EV93 predicts that rock-salt PbSe in Fm-3m, no. 225 has a calculated E_g of 0.80 eV. Measurements on it find a band gap of 0.26 eV (halite, 298 K).
r²SCAN gives Y2Pt2Ga in Immm, no. 71 a reflectivity (450 nm) of 37 %, a reflectivity (550 nm) of 52 %, a reflectivity (633 nm) of 58 % and a reflectivity (650 nm) of 59 %.
r2SCAN+SOC predicts that Ca2(Cl2)(SO4)2 in C2/m, no. 12 has a valence-band spin splitting of 0.00 meV, a linear spin-splitting coefficient for holes of 0.00 eV Å, a spin-splitting energy ΔE (CB) of 0.00 meV and a spin-splitting coefficient α for conduction electrons of 0.00 eV Å.
r²SCAN predicts that fcc RuH has an interband ε_2 at 3 eV of 8.8 and an interband ε_2 at 5 eV of 7.7.